- barium cobalt oxide (Ba2Co3O5) (space group Immm, no. 71): r2SCAN meta-GGA (remark: another spin order may be lower) total spin moment per formula unit 7.75 μB
- Sc7PS5 (space group Cmcm, no. 63): DFT-LDA total spin moment per formula unit 0.00 μB
- CuAgCr2Sn2Se8 (space group Imm2, no. 44): DFT-LDA (remark: another spin order may be lower) total spin moment per formula unit 5.92 μB
- MgV2O4 (space group Cmcm): r2SCAN meta-GGA (remark: another spin order may be lower) total spin moment per formula unit 4.00 μB
- WOs2 intermetallic (space group C2/m, no. 12): r2SCAN meta-GGA total spin moment per formula unit 0.00 μB
- NaCaBe2(BO3)2F (space group Cc, no. 9): r2SCAN meta-GGA total spin moment per formula unit 0.00 μB
- BiTeI (space group Pmmn): rev-vdW-DF2 total spin moment per formula unit 0.00 μB
- cesium sodium aluminum fluoride (Cs2NaAlF6) (space group P-6m2, no. 187): r2SCAN meta-GGA total spin moment per formula unit 0.00 μB
- ClF5 (space group I4): r2SCAN meta-GGA total spin moment per formula unit 0.00 μB
- K2SiS4 (space group P-1, no. 2): r2SCAN meta-GGA total spin moment per formula unit 0.00 μB
- lanthanum neptunium hafnium nitride (La2NpHfN4) (space group P2/m, no. 10): r2SCAN meta-GGA total spin moment per formula unit 0.00 μB
- zirconium oxide (Zr2O) (space group Pbcn, no. 60): r2SCAN meta-GGA total spin moment per formula unit 0.00 μB
- Pr2Fe2O3Se2 (space group I4/mmm): r2SCAN meta-GGA (remark: 4f moments left out) total spin moment per formula unit 0.00 μB
- VCr3Se5S (space group P1, no. 1): HISS (remark: another spin order may be lower) total spin moment per formula unit 11.0 μB
- barium cerium manganese sulfide (Ba2CeMnS5) (space group Cmc21, no. 36): r2SCAN+rVV10 total spin moment per formula unit 0.00 μB
- Li6Ba8Zn2NF23 (space group I4/mmm, no. 139): r2SCAN meta-GGA total spin moment per formula unit 0.00 μB
- BaSr17 intermetallic (space group C2/m, no. 12): r2SCAN meta-GGA total spin moment per formula unit 0.00 μB
- orthorhombic lithium tetrahydroborate: r2SCAN meta-GGA total spin moment per formula unit 0.00 μB
- LiAgSiS3 (space group Cc, no. 9): r2SCAN+rVV10 total spin moment per formula unit 0.00 μB
- iron chromium rhenium oxide (FeCrReO6) (space group P-421m, no. 113): r2SCAN+rVV10 total spin moment per formula unit 0.00 μB
- zirconium carbide (Zr3C2) (space group P-3m1, no. 164): r2SCAN meta-GGA total spin moment per formula unit 0.00 μB
- manganese zinc gallium oxide (MnZnGa4O8) (space group F-43m, no. 216): rSCAN (remark: another spin order may be lower) total spin moment per formula unit 5.00 μB
- GeAs2S (space group Pmmn): r2SCAN+D4 total spin moment per formula unit 0.00 μB
- MgPdAl intermetallic (space group Pnma, no. 62): r2SCAN meta-GGA total spin moment per formula unit 0.00 μB